Simulation summary

formula & space group & theory & result \\
\hline
(NH4)2Ni(H2P2O7)2·2H2O & P-1 & r²SCAN+U+rVV10 & electric field gradient V$_{zz}$ at N 0.38 ×10²¹ V/m²; N-site field-gradient asymmetry parameter 0.82; magnitude of C$_Q$(N) 0.187 MHz; position of the highest-frequency peak in the nitrogen NQR spectrum 0.178 MHz; electric field gradient V$_{zz}$ at Ni 2.87 ×10²¹ V/m²; Ni-site field-gradient asymmetry parameter 0.86 \\
Na$_2$UZrN$_4$ & P2/m, No. 10 & r2SCAN meta-GGA & electric field gradient V$_{zz}$ at U 65.4 ×10²¹ V/m²; U-site field-gradient asymmetry parameter 0.43; electric field gradient V$_{zz}$ at Zr 10.3 ×10²¹ V/m²; Zr-site field-gradient asymmetry parameter 0.59; magnitude of C$_Q$(Zr) 44.0 MHz; position of the highest-frequency peak in the zirconium NQR spectrum 12.5 MHz \\
Sc$_4$GaC$_2$As & P-6m2, No. 187 & r2SCAN meta-GGA & electric field gradient V$_{zz}$ at As -23.8 ×10²¹ V/m²; As-site field-gradient asymmetry parameter 0.00; magnitude of C$_Q$(As) 179 MHz; position of the highest-frequency peak in the arsenic NQR spectrum 89.6 MHz \\
ScCoGe3 & Cmmm & r2SCAN meta-GGA & electric field gradient V$_{zz}$ at Sc 1.33 ×10²¹ V/m²; Sc-site field-gradient asymmetry parameter 0.47; magnitude of C$_Q$(Sc) 7.08 MHz; position of the highest-frequency peak in the scandium NQR spectrum 1.48 MHz; electric field gradient V$_{zz}$ at Co -3.12 ×10²¹ V/m²; Co-site field-gradient asymmetry parameter 0.09 \\
RbAgCeBr5 & C2/c & r²SCAN+U & electric field gradient V$_{zz}$ at Rb 3.64 ×10²¹ V/m²; Rb-site field-gradient asymmetry parameter 0.58; magnitude of C$_Q$(Rb) 11.7 MHz; position of the highest-frequency peak in the rubidium NQR spectrum 6.19 MHz; electric field gradient V$_{zz}$ at Ag -2.68 ×10²¹ V/m²; Ag-site field-gradient asymmetry parameter 0.78 \\
Li3TlZn4F12 & Im-3 & r2SCAN meta-GGA & electric field gradient V$_{zz}$ at Li 0.29 ×10²¹ V/m²; Li-site field-gradient asymmetry parameter 0.11; magnitude of C$_Q$(Li) 0.279 MHz; position of the highest-frequency peak in the lithium NQR spectrum 0.140 MHz; electric field gradient V$_{zz}$ at Tl 0.00 ×10²¹ V/m²; electric field gradient V$_{zz}$ at Zn 1.58 ×10²¹ V/m² \\
Y$_2$Hf$_2$Sn$_2$N & I4/mmm, No. 139 & r2SCAN meta-GGA & electric field gradient V$_{zz}$ at Y -3.49 ×10²¹ V/m²; Y-site field-gradient asymmetry parameter 0.00; electric field gradient V$_{zz}$ at Hf -39.9 ×10²¹ V/m²; Hf-site field-gradient asymmetry parameter 0.08; magnitude of C$_Q$(Hf) 3253 MHz; position of the highest-frequency peak in the hafnium NQR spectrum 697 MHz \\
Sr$_6$Ag$_3$Fe$_5$O$_{10}$Se$_4$ & C222, No. 21 & r2SCAN meta-GGA & electric field gradient V$_{zz}$ at Se 14.4 ×10²¹ V/m²; Se-site field-gradient asymmetry parameter 0.06 \\
Li$_2$SeO$_4$·H$_2$O & P2$_1$, No. 4 & r2SCAN meta-GGA & electric field gradient V$_{zz}$ at Se -1.77 ×10²¹ V/m²; Se-site field-gradient asymmetry parameter 0.19 \\
Zr$_5$Ga & P4/mmm, No. 123 & r2SCAN meta-GGA & electric field gradient V$_{zz}$ at Ga -6.10 ×10²¹ V/m²; Ga-site field-gradient asymmetry parameter 0.00; magnitude of C$_Q$(Ga) 25.2 MHz; position of the highest-frequency peak in the gallium NQR spectrum 12.6 MHz \\
RbCuF$_4$ & P2$_1$/c, No. 14 & r2SCAN meta-GGA & electric field gradient V$_{zz}$ at Rb -2.04 ×10²¹ V/m²; Rb-site field-gradient asymmetry parameter 0.60; magnitude of C$_Q$(Rb) 6.58 MHz; position of the highest-frequency peak in the rubidium NQR spectrum 3.48 MHz; electric field gradient V$_{zz}$ at Cu -23.3 ×10²¹ V/m²; Cu-site field-gradient asymmetry parameter 0.02 \\
Sc$_4$Fe$_3$Al$_{16}$ & P4/mmm, No. 123 & r2SCAN meta-GGA & electric field gradient V$_{zz}$ at Sc 1.06 ×10²¹ V/m²; Sc-site field-gradient asymmetry parameter 0.46; magnitude of C$_Q$(Sc) 5.63 MHz; position of the highest-frequency peak in the scandium NQR spectrum 1.18 MHz \\